Computed values

Task: estimate the DFT-PBEsol result for hexagonal diamond silicon (space group P63/mmc).
Answer: unit cell volume 80.07 Å³ and number of atoms in the cell 4

Task: estimate the r2SCAN+rVV10 result for As6Cs2Te (space group Cm).
Answer: unit cell volume 760.7 Å³ and number of formula units Z 2

Q: What does rVV10 give for C10H16O5 (space group P1)?
A: The unit cell volume (31 atoms) is 251.0 Å³ and the volume per atom is 8.098 Å³.

Task: estimate the DFT (LDA) result for YAlGaN3 (space group P3m1).
Answer: unit cell volume (6 atoms) 62.58 Å³

Q: What does DFT-PBEsol give for Se4TeZn5 (space group I-4m2)?
A: The unit cell volume (20 atoms) is 468.2 Å³ and the volume per atom is 23.41 Å³.

Q: What does DFT-r2SCAN give for F6FePb (space group Fm-3m)?
A: The unit cell volume (Z = 4) is 574.7 Å³.

Q: What does vdW-DF-C09 give for Pt2S8SnTa (space group P2/m)?
A: The unit cell volume is 234.6 Å³ and the number of atoms in the cell is 12.

Q: What does DFT-HSE06 give for Fr8HfZrTe8 (space group Amm2)?
A: The unit cell volume is 1951 Å³ and the number of formula units Z is 2.

Q: What does DFT-r2SCAN give for CsBH4 (space group F-43m)?
A: The unit cell volume is 394.9 Å³ and the number of atoms in the cell is 24.

Task: estimate the CHGNet 0.3.0 (machine-learned potential) result for MoRu11 (space group Pmm2).
Answer: unit cell volume 169.1 Å³ and number of formula units Z 1

Task: estimate the DFT-r2SCAN result for Zn3(BO3)2 (space group R3c).
Answer: unit cell volume (hexagonal axes, 66 atoms) 690.4 Å³

Task: estimate the DFT-PBEsol result for Cl6CsGeK (space group F-43m).
Answer: unit cell volume (36 atoms) 988.5 Å³

Q: What does vdW-DF3-opt2 give for Li3N (space group P6/mmm)?
A: The unit cell volume is 43.48 Å³ and the number of formula units Z is 1.

Task: estimate the SCAN result for Bi2Ir2O7 (space group Fd-3m).
Answer: unit cell volume 1100 Å³ and number of formula units Z 8

Q: What does DFT-r2SCAN give for Cs2CaI4 (space group I4/mmm)?
A: The unit cell volume (14 atoms) is 725.1 Å³.

Task: estimate the PBE+U result for BaMn4O7Sm (space group P1).
Answer: unit cell volume 196.4 Å³ and number of formula units Z 1

Q: What does PET-OMat-S (machine-learned potential) give for Co3NiPt (space group R3m)?
A: The unit cell volume (hexagonal axes) is 181.5 Å³ and the number of atoms in the cell is 15.

Q: What does r2SCAN+rVV10 give for ClLaOs (space group P-3m1)?
A: The unit cell volume is 161.3 Å³ and the number of atoms in the cell is 6.

Task: estimate the DFT-PBEsol result for B2 MnRh.
Answer: unit cell volume 26.67 Å³, number of atoms in the cell 2 and volume per atom 13.33 Å³

Q: What does DFT-r2SCAN give for MgTlZr2 (space group P4/mmm)?
A: The unit cell volume is 90.20 Å³ and the number of formula units Z is 1.

Q: What does MACE-MPA-0+D3(BJ) (machine-learned potential) give for Hg3Se4Te2Zn3 (space group P3m1)?
A: The unit cell volume is 335.6 Å³ and the number of atoms in the cell is 12.

Q: What does DFT (LDA) give for GaAlPAs (space group R3m)?
A: The unit cell volume (hexagonal axes) is 254.3 Å³ and the number of atoms in the cell is 12.

Task: estimate the optPBE-vdW result for Br6InRbZn (space group P312).
Answer: unit cell volume 316.5 Å³ and number of formula units Z 1

Q: What does SG4 give for CuO2Sr (space group Cmcm)?
A: The unit cell volume (16 atoms) is 226.3 Å³.